When ZnTiVP3O12 [#161] is calculated with r2SCAN+U, the shear modulus is 52 GPa and the Young's modulus is 140 GPa.